First-principles data

SrCrHO2 [P4/mmm] was studied in DFT-r2SCAN, where its Cr 3d orbital occupancy per atom equals 4.4, its centroid of the occupied Cr 3d PDOS (E_VBM = 0) equals -2.65 eV, its O 2p orbital occupancy per atom equals 5.2, its centroid of the occupied O 2p PDOS (E_VBM = 0) equals -3.58 eV, its H 1s orbital occupancy per atom equals 1.3 and its centroid of the occupied H 1s PDOS (E_VBM = 0) equals -5.07 eV.
UB2O6 [C2/c] was studied in r2SCAN+rVV10, where its U 6d orbital occupancy per atom equals 1.6, its centroid of the occupied U 6d PDOS (E_VBM = 0) equals -2.97 eV, its U 5f orbital occupancy per atom equals 2.6, its centroid of the occupied U 5f PDOS (E_VBM = 0) equals -1.43 eV, its B 2p orbital occupancy per atom equals 1.1 and its centroid of the occupied B 2p PDOS (E_VBM = 0) equals -5.02 eV.
Within DFT-r2SCAN, MgAu6Ge [P4/mmm] is found to have an Au 5d orbital occupancy per atom of 9.7, a centre of gravity of the occupied Au 5d states with respect to the Fermi energy of -4.58 eV, a Ge 4s orbital occupancy per atom of 1.8, a centre of gravity of the occupied Ge 4s states with respect to the Fermi energy of -7.99 eV, a Ge 4p orbital occupancy per atom of 2.9 and a centre of gravity of the occupied Ge 4p states with respect to the Fermi energy of -3.85 eV.
Within r2SCAN+rVV10, C13H11BrO2S [P-1] is found to have a C 2p orbital occupancy per atom of 2.8, a centroid of the occupied C 2p PDOS (E_VBM = 0) of -4.87 eV, a H 1s orbital occupancy per atom of 0.7, a centroid of the occupied H 1s PDOS (E_VBM = 0) of -5.70 eV, an O 2p orbital occupancy per atom of 4.5 and a centroid of the occupied O 2p PDOS (E_VBM = 0) of -3.52 eV.
C4H11B10ClNO3Re [P1] was studied in r2SCAN+rVV10, where its N 2p orbital occupancy per atom equals 2.7, its centroid of the occupied N 2p PDOS (E_VBM = 0) equals -6.93 eV, its H 1s orbital occupancy per atom equals 0.9, its centroid of the occupied H 1s PDOS (E_VBM = 0) equals -3.28 eV, its Re 5d orbital occupancy per atom equals 5.4 and its centroid of the occupied Re 5d PDOS (E_VBM = 0) equals -2.91 eV.
Os3H2C8O8S2 [C2/c] was studied in r2SCAN+rVV10, where its Os 5d orbital occupancy per atom equals 6.7, its centroid of the occupied Os 5d PDOS (E_VBM = 0) equals -2.91 eV, its H 1s orbital occupancy per atom equals 1.1, its centroid of the occupied H 1s PDOS (E_VBM = 0) equals -3.55 eV, its C 2p orbital occupancy per atom equals 2.1 and its centroid of the occupied C 2p PDOS (E_VBM = 0) equals -5.96 eV.
Within DFT-r2SCAN, ScAu2Zn [P4/mmm] is found to have a Sc 3d orbital occupancy per atom of 1.9, a centre of gravity of the occupied Sc 3d states with respect to the Fermi energy of -2.63 eV, an Au 5d orbital occupancy per atom of 9.7, a centre of gravity of the occupied Au 5d states with respect to the Fermi energy of -5.14 eV, a Zn 3d orbital occupancy per atom of 10 and a centre of gravity of the occupied Zn 3d states with respect to the Fermi energy of -7.80 eV.
Ti6Ni7Ga16 [Fm-3m] was studied in DFT-r2SCAN, where its Ti 3d orbital occupancy per atom equals 3.0, its centre of gravity of the occupied Ti 3d states with respect to the Fermi energy equals -1.81 eV, its Ni 3d orbital occupancy per atom equals 8.9, its centre of gravity of the occupied Ni 3d states with respect to the Fermi energy equals -2.51 eV, its Ga 4s orbital occupancy per atom equals 1.1 and its centre of gravity of the occupied Ga 4s states with respect to the Fermi energy equals -7.45 eV.
Within DFT-r2SCAN, TiCoSi [P21/m] is found to have a Ti 3d orbital occupancy per atom of 3.0, a centre of gravity of the occupied Ti 3d states with respect to the Fermi energy of -2.12 eV, a Co 3d orbital occupancy per atom of 8.0, a centre of gravity of the occupied Co 3d states with respect to the Fermi energy of -2.15 eV, a Si 3p orbital occupancy per atom of 3.2 and a centre of gravity of the occupied Si 3p states with respect to the Fermi energy of -3.67 eV.
Within DFT-r2SCAN, Pd8Pt2Sn [C2/m] is found to have a Pd 4d orbital occupancy per atom of 9.3, a centre of gravity of the occupied Pd 4d states with respect to the Fermi energy of -2.63 eV, a Pt 5d orbital occupancy per atom of 9.0, a centre of gravity of the occupied Pt 5d states with respect to the Fermi energy of -2.88 eV, a Sn 5s orbital occupancy per atom of 1.3 and a centre of gravity of the occupied Sn 5s states with respect to the Fermi energy of -8.32 eV.
Ti4AuC2P [P-6m2] was studied in DFT-r2SCAN, where its Ti 3d orbital occupancy per atom equals 2.8, its centre of gravity of the occupied Ti 3d states with respect to the Fermi energy equals -2.54 eV, its Au 5d orbital occupancy per atom equals 9.6, its centre of gravity of the occupied Au 5d states with respect to the Fermi energy equals -4.78 eV, its C 2p orbital occupancy per atom equals 3.4 and its centre of gravity of the occupied C 2p states with respect to the Fermi energy equals -3.34 eV.
Within DFT-r2SCAN, Zr6PdN [P-1] is found to have a Zr 4d orbital occupancy per atom of 2.9, a centre of gravity of the occupied Zr 4d states with respect to the Fermi energy of -1.71 eV, a Pd 4d orbital occupancy per atom of 9.2, a centre of gravity of the occupied Pd 4d states with respect to the Fermi energy of -3.81 eV, a N 2p orbital occupancy per atom of 4.1 and a centre of gravity of the occupied N 2p states with respect to the Fermi energy of -5.03 eV.
Within DFT-r2SCAN, La2Ti2O5S2 [I4/mmm] is found to have an O 2p orbital occupancy per atom of 4.8, a centroid of the occupied O 2p PDOS (E_VBM = 0) of -3.55 eV, a S 3p orbital occupancy per atom of 4.6 and a centroid of the occupied S 3p PDOS (E_VBM = 0) of -1.43 eV.
Within DFT-r2SCAN, Ti3IrO [Cmcm] is found to have a Ti 3d orbital occupancy per atom of 2.8, a centre of gravity of the occupied Ti 3d states with respect to the Fermi energy of -2.28 eV, an Ir 5d orbital occupancy per atom of 7.9, a centre of gravity of the occupied Ir 5d states with respect to the Fermi energy of -3.74 eV, an O 2p orbital occupancy per atom of 4.9 and a centre of gravity of the occupied O 2p states with respect to the Fermi energy of -7.72 eV.
Within DFT-r2SCAN, MgNbZnIn [Pmmm] is found to have a Nb 4d orbital occupancy per atom of 5.0, a centre of gravity of the occupied Nb 4d states with respect to the Fermi energy of -1.80 eV, a Zn 3d orbital occupancy per atom of 10, a centre of gravity of the occupied Zn 3d states with respect to the Fermi energy of -7.45 eV, an In 5s orbital occupancy per atom of 1.3 and a centre of gravity of the occupied In 5s states with respect to the Fermi energy of -6.50 eV.
Ac2NI3 [C2/m] was studied in r2SCAN+rVV10, where its I 5p orbital occupancy per atom equals 5.1 and its centroid of the occupied I 5p PDOS (E_VBM = 0) equals -2.02 eV.
SrCrIrO6 [P312] was studied in DFT-r2SCAN, where its Cr 3d orbital occupancy per atom equals 3.9, its centroid of the occupied Cr 3d PDOS (E_VBM = 0) equals -3.22 eV, its Ir 5d orbital occupancy per atom equals 6.1, its centroid of the occupied Ir 5d PDOS (E_VBM = 0) equals -4.97 eV, its O 2p orbital occupancy per atom equals 4.9 and its centroid of the occupied O 2p PDOS (E_VBM = 0) equals -3.62 eV.
Within DFT-r2SCAN, FeRhAs6 [C2/m] is found to have a Fe 3d orbital occupancy per atom of 6.9, a centre of gravity of the occupied Fe 3d states with respect to the Fermi energy of -2.02 eV, a Rh 4d orbital occupancy per atom of 8.2, a centre of gravity of the occupied Rh 4d states with respect to the Fermi energy of -3.12 eV, an As 4s orbital occupancy per atom of 1.7 and a centre of gravity of the occupied As 4s states with respect to the Fermi energy of -11.09 eV.
Sr2NiPt4Sn3 [P-4m2] was studied in DFT-r2SCAN, where its Sn 5p orbital occupancy per atom equals 3.0 and its centre of gravity of the occupied Sn 5p states with respect to the Fermi energy equals -3.39 eV.
CsLiMnTe2 [I-4m2] was studied in r2SCAN+rVV10, where its Cs 5p orbital occupancy per atom equals 6.0, its centroid of the occupied Cs 5p PDOS (E_VBM = 0) equals -8.47 eV, its Mn 3d orbital occupancy per atom equals 5.4, its centroid of the occupied Mn 3d PDOS (E_VBM = 0) equals -2.78 eV, its Te 5s orbital occupancy per atom equals 1.8 and its centroid of the occupied Te 5s PDOS (E_VBM = 0) equals -10.32 eV.
C12H13F3N2O4 [P2_1] was studied in r2SCAN+rVV10, where its C 2p orbital occupancy per atom equals 2.5, its centroid of the occupied C 2p PDOS (E_VBM = 0) equals -4.68 eV, its H 1s orbital occupancy per atom equals 0.6, its centroid of the occupied H 1s PDOS (E_VBM = 0) equals -5.53 eV, its O 2p orbital occupancy per atom equals 4.5 and its centroid of the occupied O 2p PDOS (E_VBM = 0) equals -3.38 eV.
Within DFT-r2SCAN, La4Rh2Cu [Cm] is found to have a La 5d orbital occupancy per atom of 2.2, a centre of gravity of the occupied La 5d states with respect to the Fermi energy of -1.89 eV, a La 4f orbital occupancy per atom of 0.2, a centre of gravity of the occupied La 4f states with respect to the Fermi energy of -1.95 eV, a Rh 4d orbital occupancy per atom of 8.3 and a centre of gravity of the occupied Rh 4d states with respect to the Fermi energy of -2.54 eV.
Within DFT-r2SCAN, BaCoZn2Ga [P4/mmm] is found to have a Ga 4s orbital occupancy per atom of 1.6, a centre of gravity of the occupied Ga 4s states with respect to the Fermi energy of -6.19 eV, a Ga 4p orbital occupancy per atom of 2.9 and a centre of gravity of the occupied Ga 4p states with respect to the Fermi energy of -2.42 eV.
Within DFT-r2SCAN, Ti2Pt3Ga [P2/m] is found to have a Ti 3d orbital occupancy per atom of 2.8, a centre of gravity of the occupied Ti 3d states with respect to the Fermi energy of -2.24 eV, a Pt 5d orbital occupancy per atom of 8.9, a centre of gravity of the occupied Pt 5d states with respect to the Fermi energy of -4.13 eV, a Ga 4s orbital occupancy per atom of 1.1 and a centre of gravity of the occupied Ga 4s states with respect to the Fermi energy of -7.93 eV.
Cs7Co4Se8 [C2/c] was studied in r2SCAN+rVV10, where its Cs 5p orbital occupancy per atom equals 6.0, its centroid of the occupied Cs 5p PDOS (E_VBM = 0) equals -8.85 eV, its Co 3d orbital occupancy per atom equals 7.5, its centroid of the occupied Co 3d PDOS (E_VBM = 0) equals -2.96 eV, its Se 4p orbital occupancy per atom equals 5.0 and its centroid of the occupied Se 4p PDOS (E_VBM = 0) equals -2.14 eV.
Sc4PtCu2Zn [R-3m] was studied in DFT-r2SCAN, where its Zn 3d orbital occupancy per atom equals 9.9 and its centre of gravity of the occupied Zn 3d states with respect to the Fermi energy equals -7.30 eV.
TeF4 [P2_12_12_1] was studied in r2SCAN+rVV10, where its Te 5s orbital occupancy per atom equals 1.6, its centroid of the occupied Te 5s PDOS (E_VBM = 0) equals -7.51 eV, its Te 5p orbital occupancy per atom equals 1.5, its centroid of the occupied Te 5p PDOS (E_VBM = 0) equals -4.56 eV, its F 2p orbital occupancy per atom equals 5.6 and its centroid of the occupied F 2p PDOS (E_VBM = 0) equals -3.07 eV.
BaCu4TiO(PO4)4 [P4212] was studied in r2SCAN+U, where its P 3p orbital occupancy per atom equals 1.0, its centroid of the occupied P 3p PDOS (E_VBM = 0) equals -5.30 eV, its O 2p orbital occupancy per atom equals 5.1 and its centroid of the occupied O 2p PDOS (E_VBM = 0) equals -2.99 eV.
Within DFT-r2SCAN, cubic Na3AlH6 is found to have an Al 3p orbital occupancy per atom of 2.2, a centroid of the occupied Al 3p PDOS (E_VBM = 0) of -3.06 eV, a H 1s orbital occupancy per atom of 1.4 and a centroid of the occupied H 1s PDOS (E_VBM = 0) of -2.27 eV.
Within DFT-r2SCAN, Fe5Ir [P4/mmm] is found to have a Fe 3d orbital occupancy per atom of 6.7, a centre of gravity of the occupied Fe 3d states with respect to the Fermi energy of -2.60 eV, an Ir 5d orbital occupancy per atom of 8.1 and a centre of gravity of the occupied Ir 5d states with respect to the Fermi energy of -3.26 eV.
Within r2SCAN+rVV10, Hg3UF6 [P-31m] is found to have a Hg 5d orbital occupancy per atom of 10, a centre of gravity of the occupied Hg 5d states with respect to the Fermi energy of -7.09 eV, a U 6d orbital occupancy per atom of 1.3, a centre of gravity of the occupied U 6d states with respect to the Fermi energy of -6.08 eV, a U 5f orbital occupancy per atom of 2.5 and a centre of gravity of the occupied U 5f states with respect to the Fermi energy of -3.29 eV.
Within DFT-r2SCAN, Li4PtGeO6 [C2] is found to have a Pt 5d orbital occupancy per atom of 7.7, a centroid of the occupied Pt 5d PDOS (E_VBM = 0) of -3.53 eV, a Ge 4s orbital occupancy per atom of 0.6, a centroid of the occupied Ge 4s PDOS (E_VBM = 0) of -7.64 eV, a Ge 4p orbital occupancy per atom of 0.9 and a centroid of the occupied Ge 4p PDOS (E_VBM = 0) of -5.20 eV.